Ag2AuNpO6 [C2/m, monoclinic]; r2SCAN; volume of the unit cell (20 atoms): 279.6 Å³
HfSi6 [Cmcm, orthorhombic]; r2SCAN; unit cell volume: 2682 Å³; number of formula units Z: 20
S4SnTi [Imma, orthorhombic]; PBEsol; volume of the conventional unit cell (24 atoms): 519.0 Å³
Mo2O4Sr [I41/amd, tetragonal]; r2SCAN+U; unit cell volume (Z = 4): 404.9 Å³
AlO6Sc3 [R3, rhombohedral]; TPSS; unit cell volume (hexagonal axes): 328.6 Å³; number of formula units Z: 3; volume per atom: 10.95 Å³
AgHfZn2 [Fm-3m, cubic]; vdW-DF-cx; unit cell volume (Z = 4): 256.1 Å³
AsGaNi2 [P21/c, monoclinic]; r2SCAN; volume of the unit cell: 214.6 Å³; number of atoms in the cell: 16
Cu2MnZn6 [C2/m, monoclinic]; r2SCAN; unit cell volume (18 atoms): 240.5 Å³; volume per atom: 13.36 Å³
MgSSeZn [P4/mmm, tetragonal]; PBEsol; conventional cell volume: 71.79 Å³; number of atoms in the cell: 4; volume per atom: 17.95 Å³
Hf2O8SiW [Pm, monoclinic]; PET-OMat-S (machine-learned potential); cell volume (12 atoms): 137.4 Å³
Cd3Se2Te [P3m1, trigonal]; PBEsol; unit cell volume (6 atoms): 184.4 Å³; volume per atom: 30.73 Å³
Au3Cu3Hf3Ti2Zr [Cmm2, orthorhombic]; r2SCAN; unit-cell volume (Z = 2): 414.7 Å³
Co2InMnN [P4/mmm, tetragonal]; r2SCAN (remark: doubtful); volume of the unit cell (Z = 1): 59.20 Å³
F4RaSn [P4/nmm, tetragonal]; r2SCAN+rVV10; unit-cell volume (12 atoms): 210.1 Å³
BaAlO2I [C2221]; r2SCAN+rVV10; conventional cell volume: 434.6 Å³; number of formula units Z: 4
PbS2Zn [R-3m, rhombohedral]; PET-OMat-S (machine-learned potential); unit-cell volume (hexagonal axes): 257.1 Å³; number of formula units Z: 3; volume per atom: 21.42 Å³
Be35Se36W [P3m1, trigonal]; r2SCAN; cell volume: 1255 Å³; number of atoms in the cell: 72
CaO8Sr3Zn4 [Pm, monoclinic]; PBEsol; cell volume V: 211.1 Å³; number of formula units Z: 1; volume per atom: 13.19 Å³
CSi [Pnnm, orthorhombic]; r2SCAN; unit cell volume (24 atoms): 250.8 Å³
alpha-Ag3O4V; PBEsol; unit cell volume (Z = 4): 448.4 Å³; volume per atom: 14.01 Å³
VW7 [P4/mmm, tetragonal]; PET-OMat-S (machine-learned potential); conventional cell volume: 126.6 Å³; number of atoms in the cell: 8; volume per atom: 15.82 Å³
Cl3Sn [C2/m, monoclinic]; rVV10; volume of the conventional unit cell: 534.2 Å³; number of atoms in the cell: 16; volume per atom: 33.38 Å³
CGe [P63/mmc, hexagonal]; rev-vdW-DF2; cell volume (4 atoms): 65.05 Å³
GeSi2O6 [C2/c]; r2SCAN; unit-cell volume: 502.9 Å³; number of formula units Z: 4; volume per atom: 13.97 Å³
Cs2KSmCl6 [Fm-3m]; r2SCAN+rVV10; volume of the unit cell: 1401 Å³; number of atoms in the cell: 40
MnNi10Pd [C2/m, monoclinic]; r2SCAN; conventional cell volume: 268.4 Å³; number of atoms in the cell: 24
CsTe3Tl [P21/c, monoclinic]; r2SCAN+rVV10; unit cell volume: 840.2 Å³; number of formula units Z: 4
BN2Sc [P3m1, trigonal]; PET-OMat-S (machine-learned potential); conventional cell volume (Z = 1): 41.32 Å³; volume per atom: 10.33 Å³
Cs2SN2 [R-3m]; BEEF-vdW; unit cell volume (hexagonal axes, 15 atoms): 476.8 Å³; volume per atom: 31.79 Å³
Bi2FeO5 [P1, triclinic]; r2SCAN; unit-cell volume: 689.3 Å³; number of formula units Z: 6
MgO16Si2Ti3V2 [C2/m, monoclinic]; r2SCAN; conventional cell volume (Z = 2): 549.6 Å³
Hf6IrPt [Pm-3]; r2SCAN; volume of the unit cell: 153.4 Å³; number of atoms in the cell: 8